[r2SCAN meta-GGA] Sr₂MgNi₁₆ (space group R3m, #160): ωp = 2.95 eV, root mean square (RMS) electron velocity on the Fermi surface = 2.10 ×10⁵ m/s, product of electrical resistivity ρ and carrier mean free path λ = 18.0 ×10⁻¹⁶ Ω m², ħω_p,min = 2.86 eV, maximum plasma frequency = 2.99 eV, ρλ product along the best axis = 17.3 ×10⁻¹⁶ Ω m²
[vdW-DF2] In₂PbBr₆ (space group R3, #146): softest optical mode frequency at q = 0 (negative if unstable) = 28.39 cm-1